First-principles data

1. MnS2 (P-3m1): HSEsol (remark: other calculations of this phase find no net moment) net magnetic moment per formula unit 3.0 μB
2. As2Te3 (P21/c): r²SCAN+rVV10 magnetic moment per formula unit 0.00 μB
3. BaPd3Te2 (P321): rev-vdW-DF2 total spin moment per formula unit 0.00 μB
4. NbS5Te3V2W (Pm): r²SCAN (remark: another spin order may be lower) magnetic moment 2.74 μB per formula unit